Simulation summary

Calculations on NiGaP (space group #216) with AM05 yield an E_form of -0.4 eV per atom.